First-principles data

formula & method & remark & result \\
\hline
Pm-3m SrTiO3(100) on I41/a SrZnF4(001) & r2SCAN+rVV10 & - & work of separation 1.35 J/m²; shortest distance across 2.05 Å; interface dipole -0.298 eV \\
Fm-3m Al(111) on R-3m Ca2PI(0001) & r2SCAN+rVV10 & this method failed a lab check: work of separation & work of separation 0.172 J/m² \\
Fm-3m SrCl2(110) on Aea2 Si2CN4(100) & r2SCAN+rVV10 & - & work of separation 0.748 J/m²; shortest distance across 2.15 Å; interface dipole -1.77 eV \\
cubic CaF$_2$ (111) on top of tetragonal SrTiN$_2$ (001) & r2SCAN+rVV10 & - & work of separation 0.428 J/m²; shortest distance across 2.54 Å; interface dipole 0.163 eV \\
orthorhombic Cu$_2$SnTe$_3$ (101) on top of hexagonal Mg (0001) & r2SCAN+rVV10 & - & work of separation 0.947 J/m²; shortest distance across 2.57 Å; contact potential 0.715 eV \\
Fm-3m BaO(100) on Fm-3m K2Pt(111) & r2SCAN+rVV10 & - & work of separation 0.332 J/m²; shortest distance across 2.78 Å; interface dipole 0.356 eV \\
tetragonal AlGaAs$_2$ (001) [zincblende (100)] on top of tetragonal SrS$_2$ (112) & r2SCAN+rVV10 & - & work of separation 0.89 J/m²; shortest distance across 2.30 Å; interface dipole 1.38 eV \\
P-62m Pt2Ge(11-21) on R-3m Bi2Te2Se(0001) & r2SCAN+rVV10 & this method failed a lab check: work of separation & work of separation 0.81 J/m² \\
cubic Bi$_2$Ru$_2$O$_7$ (110) on top of cubic Cu (110), lattice match 3 & r2SCAN+rVV10 & - & work of separation 2.19 J/m²; shortest distance across 1.89 Å \\
cubic CuI (110) on top of tetragonal AlInAs$_2$ (100) [zincblende (110)] & r2SCAN+rVV10 & - & work of separation 1.03 J/m²; shortest distance across 2.31 Å; interface dipole -0.36 eV \\
orthorhombic Bi$_2$GeO$_5$ (110) on top of cubic Si (100), lattice match 2 & r2SCAN+rVV10 & - & work of separation 1.50 J/m²; shortest distance across 1.69 Å; interface dipole -1.40 eV \\
Fm-3m KBr(100) on P63/m AcBr3(11-20) & r2SCAN+rVV10 & - & work of separation 0.161 J/m²; shortest distance across 3.25 Å; interface dipole -1.42 eV \\
Fm-3m Al(111) on P42/mnm ZnF2(101) & r2SCAN+rVV10 & this method failed a lab check: work of separation & work of separation 1.03 J/m² \\
W (110) (Pm$\bar{3}$n) on top of cubic BeSe (110) & r2SCAN+rVV10 & this method failed a lab check: work of separation & work of separation 2.24 J/m² \\
double-layer NiS$_2$ & r2SCAN+rVV10 & this method failed a lab check: work of separation & work of separation 0.445 J/m² \\
tetragonal Ca$_4$P$_2$O (001) on top of cubic BaSnO$_3$ (100) & r2SCAN+rVV10 & - & work of separation 2.09 J/m²; shortest distance across 2.32 Å; interface dipole 0.134 eV \\
rhombohedral Sb$_2$Te$_3$ (0001) on top of monoclinic LuTaO$_4$ (010) & r2SCAN+rVV10 & - & work of separation 0.316 J/m²; shortest distance across 3.28 Å; interface dipole -0.195 eV \\
cubic NbO (100) on top of cubic NdB$_6$ (111) & r2SCAN+rVV10 & - & work of separation 2.67 J/m²; shortest distance across 2.21 Å; contact potential -0.66 eV \\
P63/mmc Nb2GaC(0001) on P63/mmc Hf(0001) & r2SCAN+rVV10 & - & work of separation 4.65 J/m²; shortest distance across 3.08 Å; contact potential 0.115 eV \\
Sn (100)/V$_2$C (111) & r2SCAN+rVV10 & - & work of separation 2.47 J/m²; work of adhesion (at most twice the metal's surface energy) 1.19 J/m²; contact angle 0 degrees; spacing 1.63 Å \\
cubic SnTe (100) on top of tetragonal BaTiO$_3$ (100) & r2SCAN+rVV10 & - & work of separation 0.569 J/m²; shortest distance across 2.20 Å; interface dipole 0.186 eV \\
trigonal PtTe$_2$ (0001) on top of cubic Co$_2$FeAl (111) & r2SCAN+rVV10 & - & work of separation 2.69 J/m²; shortest distance across 2.55 Å; contact potential 0.406 eV \\
orthorhombic CoAsS (120) on top of tetragonal CuInSe$_2$ (101) & r2SCAN+rVV10 & - & work of separation 0.859 J/m²; shortest distance across 2.37 Å; interface dipole -0.0748 eV \\
hexagonal Na$_3$P (10$\bar{1}$0) on top of cubic CdF$_2$ (111) & r2SCAN+rVV10 & - & work of separation 0.95 J/m²; shortest distance across 2.16 Å; interface dipole -1.18 eV \\
Co (0001)/MgF$_2$ (101) & r2SCAN+rVV10 & this method failed a lab check: a work of adhesion's change between two substrates & work of separation 0.54 J/m²; work of adhesion (at most twice the metal's surface energy) 0.54 J/m²; contact angle 142 degrees \\
cubic Au (110) on top of cubic ZrO$_2$ (110) & r2SCAN+rVV10 & this method failed a lab check: work of separation & work of separation 1.03 J/m² \\
hexagonal YSi$_2$ (10$\bar{1}$0) on top of cubic CaF$_2$ (111) & r2SCAN+rVV10 & this method failed a lab check: work of separation & work of separation 0.35 J/m² \\
Pd(111) on S-ended Ti2SC(0001) (211 MAX structure) & r2SCAN+rVV10 & this method failed its lab check & work of separation 2.14 J/m²; work of adhesion (at most twice the metal's surface energy) 2.14 J/m²; contact angle 82 degrees \\
cubic Au (111) on top of orthorhombic Au$_2$O$_3$ (010) & r2SCAN+rVV10 & this method failed a lab check: work of separation & work of separation 1.97 J/m² \\
P63/mmc Ru(10-11) on P6/mmm YCu5(10-10) & r2SCAN+rVV10 & - & work of separation 3.99 J/m²; shortest distance across 2.44 Å; contact potential 1.62 eV \\
cubic Al (100) on top of tetragonal Pt$_2$Si (100) & r2SCAN+rVV10 & - & work of separation 3.21 J/m²; shortest distance across 2.43 Å; contact potential -1.08 eV \\
hexagonal GaN (11$\bar{2}$0) on top of cubic BeSe (110) & r2SCAN+rVV10 & - & work of separation 0.817 J/m²; shortest distance across 1.59 Å; interface dipole -1.12 eV \\